| Crystal | Symmetry | Theory | Result |
|---|---|---|---|
| YAuRu2O6 | Cm | r2SCAN | unit cell volume 2088 Å³; number of atoms in the cell 160 |
| AsMg₂P | P2₁2₁2₁, No. 19 | r2SCAN | volume of the conventional unit cell (16 atoms) 341.1 Å³ |